DFT results

Compound, Space group, Theory, Remark, Total magnetic moment [μB/formula unit]
CrMnRh4Al2, #123, WC, other calculations of this phase find no net moment, 7.01